Computed values

Ba6PdAg2N (P2_1/c, monoclinic) was studied in r2SCAN, where its average QTAIM atomic volume of Ba equals 34.4 Å³, its average QTAIM atomic volume of Pd equals 40.1 Å³, its average QTAIM atomic volume of Ag equals 51.4 Å³ and its average QTAIM atomic volume of N equals 21.1 Å³. AgSO3F (C2/m, monoclinic) was studied in r2SCAN+rVV10, where its 4d orbital population per Ag atom (occupied states) equals 9.9, its mean energy of the filled silver 4d states measured from the valence band edge equals -0.85 eV, its 3p orbital population per S atom (occupied states) equals 1.3, its mean energy of the filled sulfur 3p states measured from the valence band edge equals -7.20 eV, its 2p orbital population per O atom (occupied states) equals 4.9 and its mean energy of the filled oxygen 2p states measured from the valence band edge equals -3.99 eV. Within r2SCAN+rVV10, Co_Cu in Ba2CuO4 (I4/mmm, tetragonal) (1 in 5) (remark: doubtful: it includes the strain energy of another functional's geometry) is found to have a ΔE_sub of -2.16 eV. CdC10N2H8Br2 (Cmmm) was studied in r2SCAN+rVV10, where its Vzz(N) equals -6.93 ×10²¹ V/m², its EFG asymmetry parameter η at the N site equals 0.23, its N quadrupolar coupling constant CQ (absolute value) equals 3.42 MHz, its maximum nitrogen nuclear quadrupole resonance (NQR) frequency equals 2.77 MHz, its Vzz(Cd) equals -9.04 ×10²¹ V/m² and its EFG asymmetry parameter η at the Cd site equals 0.17. Within PBEsol, Mg3ZnIn2 (P4/mmm, tetragonal) is found to have a K0 of 48 GPa. Within r2SCAN, Hg2SiF8 (C2/m) is found to have an electron effective mass for density of states calculations of 0.52 m0, an effective density of states in the conduction band at 300 K of 9.5e+18 cm⁻³, a CB1–CB2 separation of 2.22 eV, a mh* of 2.6 m0, a density of states effective mass of holes of 16 m0 and an effective valence band density of states (300 K) of 1.7e+21 cm⁻³. Ba2LaTaO6 (C2/m) was studied in GW (G0W0@r2SCAN), where its calculated min. direct gap equals 5.67 eV, its VBM quasiparticle weight Z equals 0.76, its quasi-particle pole strength at the conduction band bottom equals 0.82, its calculated energy gap including spin-orbit interaction equals 5.54 eV and its calculated lowest direct energy gap with spin–orbit effects equals 5.67 eV. LiBa2ReN4 (P21/m) was studied in r2SCAN, where its Re quadrupolar coupling constant CQ (absolute value) equals 152 MHz and its maximum rhenium nuclear quadrupole resonance (NQR) frequency equals 43.1 MHz. Within r2SCAN, the (010) face of ZrNbO4 (C2/m, monoclinic) (outermost layer ZrNbO4, subsurface ZrNbO4, from the bulk band edges) is found to have an E_vac − E_VBM of 4.03 eV. Within r2SCAN, BaHAsO4·H2O (Pbca, orthorhombic) is found to have a formation energy relative to the convex hull of 0.0 meV atom⁻¹, a crystal binding energy relative to isolated atoms of 4.35 eV/atom and a theoretical density of 3.93 g/cm3. As measured, BaHAsO4(H2O) (phase not stated) has a density of 3.93 g/cm³ (293 K). TiSi4C5 (I-4, tetragonal) was studied in PET-OMAD-S+D3(BJ) (machine-learned potential), where its lowest zone-centre optic mode frequency (negative when imaginary) equals 277.9 1/cm, its average lattice thermal conductivity at 300 K equals 112.7 W/mK, its phonon thermal conductivity perpendicular to the c-axis at 300 K equals 109.3 W/mK, its lattice thermal conductivity in the c direction at 300 K equals 119.5 W/mK and its mean κ_lat of the monoisotopic crystal at T = 300 K equals 122.8 W/mK. Ti2IrS6 (C2/m) was studied in r2SCAN+rVV10, where its ε″ (interband, 3 eV) equals 8.4 and its ε″ (interband, 5 eV) equals 9.5. ZrSe3 (P2_1/m, monoclinic) was studied in HSE06, where its calculated band gap equals 1.04 eV. In experiments on it, the optical gap is 1.2 eV (ZrSe3 type, optical absorption). MgRh2Si2 (I4/mmm, tetragonal) was studied in r2SCAN, where its Vzz(Si) equals -1.46 ×10²¹ V/m² and its EFG asymmetry parameter η at the Si site equals 0.00. Within r2SCAN, BaLaCuSi3 (Fmmm) is found to have a 5p orbital population per Ba atom (occupied states) of 5.9, a normalized first moment of the occupied Ba 5p projected density of states about EF of -13.40 eV, a 5d orbital population per La atom (occupied states) of 2.2, a normalized first moment of the occupied La 5d projected density of states about EF of -2.21 eV, a 4f orbital population per La atom (occupied states) of 0.1 and a normalized first moment of the occupied La 4f projected density of states about EF of -1.83 eV. Ag5Y (P4/mmm, tetragonal) was studied in HSE06, where its lowest zone-centre optic mode frequency (negative when imaginary) equals 69.11 1/cm. Within r2SCAN+rVV10, kaolinite Al2Si2O5(OH)4 is found to have a C24 of 6.4 GPa, a C25 of -2.7 GPa, a C26 of -1.1 GPa, a C34 of 4.4 GPa, a C35 of -1.2 GPa and a C36 of -0.2 GPa. Within r2SCAN+rVV10, Rb2GeTeS2 (C2/m, monoclinic) is found to have an E_f of -1.00 eV/atom. Within r2SCAN, BaSi(PO4)2 (C2/m, monoclinic) is found to have a cell volume per atom of 12.5 A^3/atom. Within r2SCAN, matlockite-type SmOCl (at 300 K) is found to have a cubic-to-harmonic force ratio in percent at classical thermal displacements of 14, a percentage of the inverse lifetime of heat-carrying phonons due to four-phonon collisions of 9 and a tunnelling contribution as a percentage of thermal conductivity of 3. Within r2SCAN, SiP2O7 (P-1, triclinic) is found to have a formation energy relative to the convex hull of 0.0 meV atom⁻¹, a crystal binding energy relative to isolated atoms of 5.64 eV/atom and a theoretical density of 3.05 g/cm3. Measurements on SiP2O7 (AIII, monoclinic, P21/c) find a density of 3.046 g/cm³ (single crystal, X-ray density, X-ray diffraction). Ta4Pd3S16 (C2/m, monoclinic) was studied in r2SCAN+rVV10, where its theoretical density equals 5.77 g/cm3. Cs2MoI3Br3 (P3m1) (1 + 1 superlattice) was studied in PET-OMat-S (machine-learned potential), where its Debye temperature ΘD from the average sound velocity equals 69.66 K. C30H34 (P-1, triclinic) was studied in r2SCAN+rVV10, where its average net Bader charge per C atom equals -0.01 e and its average net Bader charge per H atom equals 0.01 e.